Calculated properties

Formula & Space group & Method & Remark & Result \\
\hline
cubic intermetallic Mo6PtRh & #200 & hybrid DFT (HSE06) & - & unit cell volume (Z = 1) 121.1 Å³ \\
cubic CsCdCl3 & Pm-3m & PBEsol+D3(BJ) & - & cell volume V 136.6 Å³; number of atoms in the cell 5 \\
WMo2 & P-3m1 & DFT (PBEsol) & - & cell volume 46.36 Å³; number of formula units Z 1 \\
hexagonal Ti3As2Se & #194 & DFT (r2SCAN) & - & conventional cell volume 212.8 Å³; number of atoms in the cell 12 \\
Th2Ta2C3 & C2/m & DFT (PBEsol) & - & unit cell volume (14 atoms) 215.7 Å³; volume per atom 15.41 Å³ \\
hexagonal gallium arsenide GaAs & #194 & GFN1-xTB (tight binding) & - & unit cell volume 79.20 Å³; number of atoms in the cell 4; volume per atom 19.80 Å³ \\
rock-salt ZrC & #225 & MACE-MPA-0 (machine-learned potential) & - & volume of the unit cell 105.8 Å³; number of formula units Z 4 \\
triclinic Mg2Pb2Se3Te & #1 & DFT (PBEsol) & doubtful: it relaxed to a cell whose proportions differ from the given one's by over 8% & volume of the conventional unit cell 207.1 Å³; number of formula units Z 1 \\